Computed values

According to r²SCAN, YCoSn3 (space group I4mm) has a computed Eg^SOC of 0.00 eV.
According to r²SCAN+rVV10, TlH₂N (space group P2₁/m) has a harmonic average of the effective mass of holes over crystal directions of 0.792 m₀.
According to r²SCAN, Ta₃AgAu₂Zn₆ (space group Cmmm) has a density of states within about 0.4 eV of the Fermi energy of 0.350 states/eV per atom, a Hill-averaged shear modulus GH of 54.71 GPa, a Young's modulus E in the Hill approximation of 146.1 GPa, a polycrystalline Poisson's ratio ν (Hill average) of 0.335, a polycrystalline longitudinal elastic wave velocity vl of 4.171 km s⁻¹ and a polycrystalline transverse sound velocity of 2.076 km s⁻¹.
At the HSE06+D3 level, a sheet of ZrSnSe4 (space group P2/c) (2 layers) shows a cleaving energy of 0.23 J/m².
At the r²SCAN level, Cr₂FeAl (space group Pmmm) ((001)-plane biaxial strain: +2.4%) shows a lowest optical phonon frequency at Γ (imaginary shown as negative) of 130.9 cm⁻¹.
According to r²SCAN, Ti₄MnPd (space group P4/mmm) has a first-neighbor distance r(Ti–Mn) of 2.66 angstrom and a first-neighbor distance r(Ti–Pd) of 2.74 angstrom.
At the r²SCAN level, CuAg4Au5 (space group P4/mmm) shows a reflectance at 450 nm of 42 %, a reflectance at 550 nm of 77 %, a reflectance at 633 nm of 89 % and a reflectance at 650 nm of 90 %.
According to GGA-PBEsol, a (110)-oriented TiIn surface (space group P4/mmm) has a surface energy γ of 1.40 J/m².
At the r²SCAN level, Ti₃VGa₂ (space group Cmmm) shows a volume-normalized absorption cross section of a small nanosphere in water (400–700 nm) of 12 μm²/μm³ and a volume-normalized absorption cross section of a small nanosphere in water (700–1350 nm) of 4.3 μm²/μm³.
According to r²SCAN with HSE06 band edges, interstitial O in Pr4Ga2O9 (space group P21/c) (remark: 4f levels left out) has a trap level Et − Ev (2+/+) of 0.72 eV, a trap depth Ec − Et (2+/+) of 4.43 eV, a trap level Et − Ev (+/0) of 0.94 eV, a donor ionization energy (+/0) of 4.21 eV, a trap level Et − Ev (0/2−) of 2.17 eV and a trap depth Ec − Et (0/2−) of 2.98 eV.
At the r²SCAN+rVV10 level, Y6PTe5 (space group C2/m) shows a plasma energy ħω_p of 2.33 eV, a Fermi velocity vF (rms) of 3.43 ×10⁵ m/s, a ρλ of 33.0 ×10⁻¹⁶ Ω m², a lowest Drude plasma frequency of 2.13 eV, a plasma frequency along the direction where it is highest of 2.62 eV and a ρ0λ along the best axis of 26.9 ×10⁻¹⁶ Ω m².
At the r²SCAN level, TaW₄Mo (space group P3̄m1) shows a density of states at the Fermi level with spin-orbit coupling of 0.36 per eV per atom.
At the r²SCAN level, the (100) surface of LiSrBi (space group Pnma) (12.1 Å film) shows a valence band maximum below the vacuum level of 3.81 eV.
At the HSE level, Sm on Zn's site in orthorhombic ZnGeN2 (space group Pna21) (remark: further charges may be stable; 4f levels left out) shows a trap level Et − Ev (+/0) of 3.22 eV and a donor ionization energy (+/0) of 0.03 eV.
According to r²SCAN, CaAu₂ZnAl (space group I4̄m2) has a Zn NQCC (absolute value) of 0.239 MHz, a position of the highest-frequency peak in the zinc NQR spectrum of 0.072 MHz, a Vzz at the Al nucleus of -1.01 ×10²¹ V/m², an EFG asymmetry parameter η at the Al site of 0.00, an Al NQCC (absolute value) of 3.59 MHz and a position of the highest-frequency peak in the aluminum NQR spectrum of 1.08 MHz.
At the r²SCAN+U+rVV10 level, Cs2MnCl5 (space group I4mm) shows a Nv at room temperature of 3.8e+19 cm^-3, an energy offset ΔE to the next same-spin valence band of 0.53 eV and a ΔE to VB top of opposite spin of 0.64 eV.
According to r²SCAN, Na₃Sc₃CrSe₈ (space group R3̄m) has a magnetization M of 0.00 μ_B/atom.
At the r²SCAN level, CaScLi₂Ga₂ (space group P3̄m1) ((0001)-plane biaxial strain: +4.5%) shows a density of states within about 0.2 eV of the Fermi energy of 0.599 states/eV per atom, a total energy per atom referenced to zero strain of 27.84 meV/atom and a mean in-plane stress (negative in compression) of 4.352 GPa.
At the r²SCAN+rVV10 level, WMo₃Se₈ (space group P6̄m2) (at T = 300 K) shows a cutoff frequency for 50% of the phonon heat transport of 69 cm⁻¹ and a cutoff frequency for 90% of the phonon heat transport of 121 cm⁻¹.
According to r²SCAN, ZrPd5Ga2 (space group I4/mmm) has a heat of formation of -0.73 eV per atom.
According to BEEF-vdW, TaW₂Al (space group Fm3̄m) has a density of states within about 0.2 eV of the Fermi energy of 0.994 states/eV per atom and a ⟨vF⟩ of 4.008 10⁵ m/s.
According to r²SCAN+rVV10, an α-V₂C (111)/monoclinic LuTaO₄ (111̄) junction (remark: this method failed a lab check: work of separation) has a W_sep of 2.30 J/m².
According to r²SCAN, amorphous 46ZrO₂–31TiO₂–16HfO₂–7Al₂O₃ (mol%) (remark: a learned potential made the glass) has a zero-frequency dielectric constant of 23.907.
According to r²SCAN+U, MgSc₂MoO₆ (space group P1) has a modulus of rigidity (G) of 79.6 GPa, a tensile modulus of 207 GPa, a Poisson's coefficient ν of 0.30, a crystal density of 4.49 g/cc, a bulk modulus of 173 GPa and a universal elastic anisotropy (AU) of 0.12.